First-principles data

r²SCAN gives SrLa3Pt (P21/m) a unit cell volume of 378.1 Å³ and a number of formula units Z of 2.
PET-OMat-S (machine-learned potential) predicts that TiHg₂Cu₃ (P3̄m1) has a conventional cell volume of 95.43 Å³ and a number of formula units Z of 1.